Computed values

According to r2SCAN+rVV10 shifted to the HSE06 gap, CsTm₅Te₈ (C2/m, #12) has a refractive index at long wavelengths of 2.73, an electronic permittivity of 7.43, a refractive index at 589 nm of 3.18, a birefringence at long wavelengths of 0.109, a birefringence at 589 nm of 0.207 and an onset of direct absorption at 1 per μm of 1.88 eV.
According to r2SCAN shifted to the HSE06 gap, ErHPo (P6̄m2, #187) has a refractive index at long wavelengths of 3.20, an electronic permittivity of 10.2, a refractive index at 589 nm of 3.70, a birefringence at long wavelengths of 0.216, a birefringence at 589 nm of 0.235 and an onset of direct absorption at 1 per μm of 2.23 eV.